Na7AuSc6O14 (P-1) | DFT (r2SCAN) | unit cell volume 333.8 Å³ | number of formula units Z 1 | volume per atom 11.92 Å³
Tl2Bi2MnSe5 (R-3m, #166) | r²SCAN+rVV10 | unit cell volume (hexagonal axes, 30 atoms) 834.6 Å³
C3H10N10O (P-1, #2) | r²SCAN+rVV10 | unit cell volume (Z = 2) 406.6 Å³
Cr2MoIr6Zn3 (Cmmm, #65) | MACE-MPA-0 (machine-learned potential) | unit cell volume 336.5 Å³ | number of formula units Z 2
YbGeAsCl (R3m, #160) | rev-vdW-DF2 | unit cell volume (hexagonal axes) 302.9 Å³ | number of formula units Z 3
Al3Cu (Pm-3m, #221) | EAM (force field) | unit cell volume (Z = 1) 54.86 Å³
Al2Ga2As3Sb (Amm2, #38) | PET-OMat-S+D3(BJ) (machine-learned potential) | unit cell volume (16 atoms) 389.6 Å³ | volume per atom 24.35 Å³
Mo3ReS6Se2 (P3m1, #156) | PBE+D3(BJ) | unit cell volume (12 atoms) 211.6 Å³
TiZr3S4Se4 (P3m1, #156) | r²SCAN+D3(BJ) | unit cell volume 279.4 Å³ | number of atoms in the cell 12 | volume per atom 23.28 Å³
Ag4Zn4In (I4/mmm, #139) | DFT (r2SCAN) | unit cell volume (18 atoms) 296.3 Å³
CoPdTi2 (Pm) | MACE-MPA-0 (machine-learned potential) (remark: doubtful) | unit cell volume (Z = 1) 58.44 Å³
Mg (R-3m, #166) | DFT (LDA) | unit cell volume (hexagonal axes, 9 atoms) 194.3 Å³ | volume per atom 21.58 Å³
RuAl (P-6m2, #187) | DFT-PBE | unit cell volume 28.37 Å³ | number of formula units Z 1
Co2H (I41/amd, #141) | DFT (r2SCAN) | unit cell volume 92.88 Å³ | number of atoms in the cell 12
Ba3Zr2SnO9 (P-3m1, #164) | rigid-ion Morse (force field) | unit cell volume (Z = 1) 217.9 Å³
GaHfN (R-3m, #166) | DFT (r2SCAN) | unit cell volume (hexagonal axes) 280.1 Å³ | number of formula units Z 6
Hf2TaNbC4 (P2/m, #10) | vdW-DF2 | unit cell volume (8 atoms) 100.1 Å³ | volume per atom 12.51 Å³
SrAl6ZrO12 (C2, #5) | DFT-PBE | unit cell volume (Z = 2) 502.0 Å³ | volume per atom 12.55 Å³
RbTi2(PO4)3 (R-3c, #167) | r²SCAN0 | unit cell volume (hexagonal axes, Z = 6) 1394 Å³
Ca4Mg3 (I4/mmm, #139) | MACE-MPA-0 (machine-learned potential) | unit cell volume 463.6 Å³ | number of atoms in the cell 14
NdCuOTe (P4/nmm, #129) | r²SCAN+rVV10 | unit cell volume (Z = 2) 156.2 Å³
YZnIn6P8 (F-43m, #216) | DFT (r2SCAN) | unit cell volume (Z = 4) 1647 Å³
TlCaTeBr (R3m, #160) | r²SCAN+rVV10 | unit cell volume (hexagonal axes, 12 atoms) 412.1 Å³
Cs4MgAl3Si4 (P-42m, #111) | DFT (r2SCAN) | unit cell volume (Z = 1) 359.6 Å³
Li2GaAl3 (Pmmm, #47) | DFT-PBE | unit cell volume 106.6 Å³ | number of formula units Z 1
MoO3 (R-3m) | DFT-PBEsol | unit cell volume (hexagonal axes) 163.3 Å³ | number of formula units Z 3 | volume per atom 13.61 Å³
MnCoAs2 (P-3m1, #164) | DFT (r2SCAN) | unit cell volume (Z = 1) 61.76 Å³
MgNi5As4 (P41, #76) | r²SCAN+rVV10 | unit cell volume 1134 Å³ | number of formula units Z 8
(XeF2)(N2O4) (P-1, #2) | r²SCAN+rVV10 | unit cell volume 136.4 Å³ | number of formula units Z 1
C24H15F6O8PS8 (P-1) | r²SCAN+D3(BJ) | unit cell volume (Z = 1) 691.3 Å³
Zr8Cu2FeNi (P422, #89) | DFT-PBEsol | unit cell volume (Z = 1) 215.9 Å³
InGeTe3 (R-3, #148) | r²SCAN+D3(BJ) | unit cell volume (hexagonal axes, Z = 6) 955.7 Å³